Within DFT (r2SCAN), MnSc₈Al₇F₄₈(110) (No. 2) is found to have a surface energy per unit area of 0.74 J/m².
Within SevenNet-l3i5 (machine-learned potential), the (100) surface of K2NaNbO4 (I-4) (8.6 Å film) is found to have a surface energy per unit area of 0.44 J/m².